Crystal & Symmetry & Theory & Result & measured \\
\hline
RbTlSb2Te4 & R-3m & r²SCAN+rVV10 & density 6.18 g/cm³; energy above competing phases 1 meV/atom; cohesive energy 2.77 eV/atom & - \\
HfH2 & Pnma & r²SCAN & density 11.80 g/cm³; energy above competing phases 169 meV/atom; cohesive energy 4.04 eV/atom; states at Fermi level 0.19 per eV per atom & HfH2 (I4/mmm): density = 11.4 g/cm³ \\